Simulation summary

At the DFT-r2SCAN level, Ga5Al2P3Sb4 [No. 160] shows a volume of the unit cell (hexagonal axes, Z = 3) of 1056 Å³ and a volume per atom of 25.14 Å³.
According to DFT-r2SCAN, LiIn2PS2 [No. 119] has a conventional cell volume (Z = 2) of 284.6 Å³.
At the r2SCAN+rVV10 level, BaHgSe2 [Pmc21] shows a conventional cell volume of 496.5 Å³ and a number of formula units Z of 4.
According to GFN1-xTB (tight binding), Sn7Si5 [No. 8] has a unit cell volume of 674.5 Å³, a number of formula units Z of 2 and a volume per atom of 28.10 Å³.
According to DFT-r2SCAN, Ba2TlInSb2 [No. 8] has a unit cell volume (24 atoms) of 923.7 Å³.
At the PET-OMat-S (machine-learned potential) level, PtAuAl2 [No. 14] shows a unit cell volume of 269.4 Å³ and a number of atoms in the cell of 16.
According to TM, MgZrIrIn [No. 216] has a unit cell volume (Z = 4) of 283.4 Å³.
At the PET-OMat-S (machine-learned potential) level, VNiSi [F-43m] shows a unit cell volume of 163.6 Å³ and a number of formula units Z of 4.
According to PBEsol+U, Cd6TiO8 [Fm-3m] has a unit cell volume (60 atoms) of 797.2 Å³ and a volume per atom of 13.29 Å³.
At the DFT-r2SCAN level, BaNiPdGe2 [No. 119] shows a conventional cell volume (Z = 2) of 214.4 Å³.
According to HISS, HfZr2Ti3N6 [No. 12] has a unit cell volume (Z = 2) of 251.6 Å³.
According to GFN1-xTB (tight binding), InGa3N3Sb [P3m1] has a unit cell volume of 124.7 Å³ and a number of formula units Z of 1.
According to vdW-DF-C09, CsSnBi [P63mc] has a unit cell volume (Z = 2) of 253.2 Å³.
According to MACE-MPA-0+D3(BJ) (machine-learned potential), C12H10Cl2CdN2O4 [P-1] (remark: doubtful: it relaxed to a cell whose proportions differ from the given one's by over 8%) has a volume of the unit cell (Z = 1) of 355.8 Å³ and a volume per atom of 11.48 Å³.
At the DFT-r2SCAN level, BaSrIn4P4 [No. 10] shows a volume of the conventional unit cell of 273.2 Å³ and a number of formula units Z of 1.
According to DFT (LDA), CdSnSeTe [R3m] has a cell volume V (hexagonal axes, Z = 3) of 398.1 Å³.
According to DFT-r2SCAN, UNpAlB6 [No. 55] has a volume of the conventional unit cell (Z = 4) of 387.0 Å³.
At the SevenNet-0 (machine-learned potential) level, TiNb2Sn [No. 40] shows a unit cell volume of 298.3 Å³ and a number of formula units Z of 4.
According to DFT-PBEsol, LaPt2Al2 [No. 129] has a cell volume of 190.6 Å³ and a number of atoms in the cell of 10.
According to DFT-r2SCAN, calcite-type scandium borate has a unit-cell volume (hexagonal axes) of 300.6 Å³, a number of atoms in the cell of 30 and a volume per atom of 10.02 Å³.
At the PET-OMat-S (machine-learned potential) level, Mg2Au4SeS7 [No. 1] shows a unit-cell volume of 282.5 Å³, a number of formula units Z of 1 and a volume per atom of 20.18 Å³.
According to DFT (LDA), Mg4AuCu3 [No. 123] has a conventional cell volume of 120.5 Å³ and a number of formula units Z of 1.
At the r2SCAN+D3(BJ) level, CaNbB4 [No. 191] shows a unit cell volume (Z = 1) of 61.83 Å³.
At the SevenNet-l3i5 (machine-learned potential) level, PtAg5 [No. 65] shows a unit cell volume (12 atoms) of 210.6 Å³ and a volume per atom of 17.55 Å³.
At the DFT-r2SCAN level, BaMgCu [P-6m2] shows a unit cell volume of 93.09 Å³ and a number of atoms in the cell of 3.
According to vdW-DF-cx, Bi2Ge2S5 [No. 164] has a unit cell volume of 205.8 Å³ and a number of formula units Z of 1.
At the DFT-r2SCAN level, LiMnFeO4 [No. 74] shows a volume of the unit cell of 280.3 Å³ and a number of atoms in the cell of 28.
According to PBEsol+D3(BJ), Zn2Si2PAs3 [No. 5] has a volume of the unit cell of 327.3 Å³ and a number of formula units Z of 2.
At the DFT-r2SCAN level, Ti6AlInN2 [Fm-3m] shows a conventional cell volume (40 atoms) of 571.1 Å³.
At the r2SCAN+rVV10 level, Sb4SeS6 [P2] shows a conventional cell volume of 295.4 Å³ and a number of atoms in the cell of 11.
At the r2SCAN+rVV10 level, CsCaPuBr6 [No. 163] shows a unit cell volume (18 atoms) of 734.8 Å³ and a volume per atom of 40.82 Å³.
According to Stillinger-Weber (force field), HgZnSeS [No. 156] has a unit cell volume of 96.04 Å³, a number of formula units Z of 1 and a volume per atom of 24.01 Å³.